formula  symmetry  case  functional  DOS within ~0.4 eV of E_F [states/eV per atom]
CaY3Ag4  P4/mmm  -  r²SCAN  0.678
ZrAuAl2  P4/mmm, #123  Au-site Pt, 1 out of 8  r²SCAN  0.374